First-principles data

When CuCl2 in Pnnm is calculated with harmonic phonons (r2SCAN+rVV10, with PBEsol+U's Born charges), the largest imaginary phonon frequency (r2SCAN, given as negative, 0 if none) is 0 cm^-1, the max. phonon freq. (r2SCAN) is 330 cm^-1, the mean phonon wavenumber at the r²SCAN level is 175 cm^-1, the first phonon band gap edge ratio from r2SCAN (upper/lower, 1 when there is no gap) is 1.17, the DFT-r2SCAN zero point energy is 32.5 meV atom⁻¹ and the lattice vibrational entropy (r2SCAN, T = 298 K) is 104.7 J/(mol K). In experiments on CuCl2 (C2/m), the standard entropy is 108.09 J/(mol K) (298 K).